hexagonal Na<sub>3</sub>P, (0001) biaxial strain, ε = -1% | PBEsol | calculated smallest direct gap: 0.475 eV
LiBaSrAu (space group Pmmn) | r²SCAN | density: 5.10 g/cm³ | cohesive energy: 2.63 eV/atom | states at Fermi level: 0.625 per eV per atom
NiAs-type NiS | PBEsol | lowest optical phonon at the zone centre (negative if imaginary): 93.78 cm⁻¹ | resistivity from phonons at 300 K (in the basal plane): 52.29 μΩ cm | resistivity from phonons at 300 K (along c): 28.34 μΩ cm | electron-phonon coupling constant λ: 0.769 | electrons' mean free path at 300 K: 3.081 nm
lutetium rhenium carbide LuReC<sub>2</sub> (space group P6<sub>3</sub>/mmc, No. 194) | r²SCAN | net moment: 0.00 μB/atom
manganese tungsten nitride Mn<sub>4</sub>WN<sub>5</sub> (space group I-4, No. 82) | r²SCAN | states at Fermi level: 0.34 per eV per atom
cubic Laves phase LaRu<sub>2</sub> | r²SCAN | Fermi velocity: 3.52 10⁵ m/s
hcp Y (space group P6<sub>3</sub>/mmc, No. 194) | PET-OMat-S (machine-learned potential) | lowest optical phonon at the zone centre (negative if imaginary): 77.23 cm⁻¹
wurtzite MgSe (space group P63mc) | r2SCAN+rVV10 | density: 3.30 g/cm³ | energy above competing phases: 14 meV/atom | cohesive energy: 3.71 eV/atom; vs lab value: MgSe (cubic): density 4.2 g/cm³; MgSe (phase not stated): cohesive energy 662 kJ/mol (heats of formation)
LaTh3 (space group Pm-3m) | PBEsol | mean linear thermal expansion at 300 K in the full quasi-harmonic approximation by PBEsol: 14.2 10⁻⁶/K | share of the other modes' expansion at 300 K that stiffening modes cancel, by PBEsol: 0.0 %
yttrium palladium boride YPd<sub>3</sub>B<sub>2</sub> (space group P6/mmm, No. 191) | r²SCAN | energy of formation: -0.40 eV/atom
strontium thallium nitride Sr<sub>2</sub>Tl<sub>2</sub>N (space group Pmmn, No. 59) | rev-vdW-DF2 | density: 7.53 g/cm³ | energy above competing phases: 4 meV/atom | states at Fermi level: 0.25 per eV per atom
Ru<sub>2</sub>VIn intermetallic (space group Fm-3m, No. 225) | r²SCAN | density: 10.32 g/cm³ | cohesive energy: 5.14 eV/atom | states at Fermi level: 0.154 per eV per atom
rock-salt SrO | PBE | hole mass (harmonic mean over directions): 0.862 m_e | shear modulus (Hill average): 55.47 GPa | Young's modulus (Hill average): 136.7 GPa | elastic constant C11: 161.2 GPa | elastic constant C12: 46.94 GPa; vs lab value: shear modulus 59 GPa (rocksalt), Young's modulus 146.9 GPa (240 K, Hill average of single-crystal elastic constants), C11 173 GPa (NaCl type, single crystal, 298 K), C12 43.5 GPa (cubic, single crystal, 300 K)
HfNb8C8 (space group P-31m), wavelength: 633, thickness: 10 | PBEsol | least plasma energy over polarisations: 2.51 eV | ratio of the second-greatest to the greatest of the three principal plasma energies: 0.82 | reflectance at 633 nm: 60 % | plasmonic quality −ε1/ε2 at 633 nm: 0.25 | lightness L*: 78 | redness a*: 3
2H-SiC, under 5 GPa pressure | PBEsol | shear modulus (Hill average): 188.0 GPa | Young's modulus (Hill average): 448.1 GPa | elastic constant C11: 529.8 GPa | elastic constant C12: 129.0 GPa | elastic constant C13: 71.58 GPa; vs lab value: SiC (phase not stated) at ambient pressure: shear modulus 190 GPa (typical value); SiC (α, P63mc): Young's modulus 450 GPa (pressureless-sintered dense commercial ceramic)
strontium rhodium arsenide SrRh<sub>6</sub>As<sub>4</sub> (space group P-6m2, No. 187) | PBE | shear modulus: 61 GPa | Young's modulus: 163 GPa